compound  symmetry  theory  result
delafossite LuAgO2  R-3m  r²SCAN+rVV10  unit cell volume (hexagonal axes) 184.9 Å³; number of atoms in the cell 12
Sc2NiP  P21/m  r2SCAN  unit cell volume (8 atoms) 134.2 Å³
CaBiTe2Br  C2/m  r2SCAN  cell volume 738.4 Å³; number of atoms in the cell 20; volume per atom 36.92 Å³
Sr2Pd3ZnAl4  P-4m2  r2SCAN  cell volume V (Z = 1) 202.1 Å³